{"formula": "Lu2Si2O7", "sg": "C2/m", "xc": "DFT (r2SCAN)", "proportion of the positive part of the thermal expansion coefficient α at 300 K cancelled by phonons with Grüneisen parameter γ < 0, from the r2SCAN functional [%]": 33, "lowest linear thermal expansion coefficient in any direction at 300 K (r2SCAN) [×10⁻⁶ K⁻¹]": 0.2, "r2SCAN linear thermal expansion coefficient (LTEC) along the direction of maximum expansion at 300 K [×10⁻⁶ K⁻¹]": 3.0}
{"formula": "Ca5Ga6O14", "sg": "Cmc21", "xc": "DFT (r2SCAN)", "proportion of the positive part of the thermal expansion coefficient α at 300 K cancelled by phonons with Grüneisen parameter γ < 0, from the r2SCAN functional [%]": 3, "r2SCAN full-QHA average linear CTE at 300 K [×10⁻⁶ K⁻¹]": 6.7}